DFT results

DFT (r2SCAN) gives Nb$_2$RhIrGe$_2$ [Pm, No. 6] a per-atom electron population of the occupied Nb(4d) states of 4.1, an occupied Nb 4d band center relative to the valence band maximum of -2.26 eV, a per-atom electron population of the occupied Rh(4d) states of 8.2, an occupied Rh 4d band center relative to the valence band maximum of -3.12 eV, a per-atom electron population of the occupied Ir(5d) states of 7.9 and an occupied Ir 5d band center relative to the valence band maximum of -3.28 eV.
r2SCAN+rVV10 predicts that arsenolite (As$_4$O$_6$) has a per-atom electron population of the occupied As(4s) states of 1.4, an occupied As 4s band center relative to the valence band maximum of -6.49 eV, a per-atom electron population of the occupied As(4p) states of 1.7, an occupied As 4p band center relative to the valence band maximum of -3.10 eV, a per-atom electron population of the occupied O(2p) states of 5.0 and an occupied O 2p band center relative to the valence band maximum of -2.78 eV.
DFT (r2SCAN) gives černýite (Cu$_2$CdSnS$_4$) a per-atom electron population of the occupied Cu(3d) states of 9.8, an occupied Cu 3d band center relative to the valence band maximum of -1.77 eV, a per-atom electron population of the occupied Cd(4d) states of 10, an occupied Cd 4d band center relative to the valence band maximum of -8.96 eV, a per-atom electron population of the occupied Sn(5s) states of 1.2 and an occupied Sn 5s band center relative to the valence band maximum of -9.16 eV.
r2SCAN+U predicts that NpMoO4(OH)2 [P-1] has a per-atom electron population of the occupied Np(6d) states of 1.5, an occupied Np 6d band center relative to the valence band maximum of -4.04 eV, a per-atom electron population of the occupied Np(5f) states of 3.6, an occupied Np 5f band center relative to the valence band maximum of -1.47 eV, a per-atom electron population of the occupied Mo(4d) states of 3.5 and an occupied Mo 4d band center relative to the valence band maximum of -4.06 eV.